First-principles data

Within PET-OMat-S (machine-learned potential), Ta3Ti3WIr5 (Cmm2) is found to have a volume of the conventional unit cell (24 atoms) of 378.7 Å³.

CoSiTe₄ (P2/m) was studied in r2SCAN+rVV10, where its volume of the conventional unit cell (Z = 1) equals 147.1 Å³.

antifluorite Mg2Sn (Fm-3m) was studied in MACE-MPA-0 (machine-learned potential), where its volume of the conventional unit cell (12 atoms) equals 310.9 Å³ and its volume per atom equals 25.91 Å³.

Within GFN1-xTB (tight binding), Nb2W2Se7Te (Cm) is found to have a volume of the conventional unit cell (24 atoms) of 437.9 Å³.

C₂Ga₂Mo₃Zr (P3m1) was studied in r2SCAN+SOC, where its volume of the conventional unit cell (8 atoms) equals 112.2 Å³ and its volume per atom equals 14.03 Å³.

Within r2SCAN, Cd₃Cs₄F₁₂K (Im-3m) is found to have a volume of the conventional unit cell (Z = 2) of 756.4 Å³.

Within MS2, Co₂GaZn (Fm-3m) is found to have a volume of the conventional unit cell of 182.2 Å³ and a number of formula units Z of 4.

Within r2SCAN, BaMgTe₃Zn (Cmcm) is found to have a volume of the conventional unit cell of 750.6 Å³, a number of atoms in the cell of 24 and a volume per atom of 31.28 Å³.